- MgPd8Pt2 (C2/m): r2SCAN nearest-neighbour Mg–Pd distance 2.74 Å, Pd–Pd nearest-neighbor distance 2.75 Å, nearest-neighbour Pd–Pt distance 2.76 Å
- Pt3Y2Ca (P4/mmm, No. 123): MACE-MPA-0 (machine-learned potential) minimum optical phonon frequency ω_min at the Γ point (imaginary modes negative) 46.14 cm-1